Simulation summary

According to r²SCAN, TaVGe (P-62m) has a cell volume V of 138.2 Å³, a number of atoms in the cell of 9 and a volume per atom of 15.35 Å³.
At the GGA-PBEsol level, CdZnSiGeAs4 (I-4) shows a cell volume V of 370.4 Å³ and a number of atoms in the cell of 16.
According to LDA, rock-salt indium mononitride has a cell volume V of 97.36 Å³ and a number of formula units Z of 4.
According to GGA-PBEsol, PdGa4 (Ccce) has a cell volume V of 345.6 Å³ and a number of formula units Z of 4.
At the r²SCAN+rVV10 level, Ti4PtS10 (C2/m) shows a cell volume V of 578.6 Å³ and a number of atoms in the cell of 30.
According to r²SCAN, Nb7Ge3 (P21/m) has a cell volume V (Z = 4) of 690.8 Å³.
At the SevenNet-l3i5 (machine-learned potential) level, Ag2HOI (Pnma) shows a cell volume V (Z = 4) of 481.3 Å³.
According to r²SCAN+rVV10, ZnSb2 (C2221) has a cell volume V of 388.0 Å³, a number of atoms in the cell of 12 and a volume per atom of 32.33 Å³.
According to r²SCAN+U+rVV10, Na2MnNpCl8 (P2/m) has a cell volume V (12 atoms) of 309.2 Å³ and a volume per atom of 25.77 Å³.
At the GGA-PBEsol level, TaNb2N3 (Amm2) shows a cell volume V (Z = 2) of 127.7 Å³.
At the SevenNet-l3i5 (machine-learned potential) level, SnB2TiS6 (R-3) shows a cell volume V (hexagonal axes, 30 atoms) of 608.6 Å³.
At the MACE-MPA-0+D3(BJ) (machine-learned potential) level, 1T-stannic selenide shows a cell volume V (3 atoms) of 77.31 Å³ and a volume per atom of 25.77 Å³.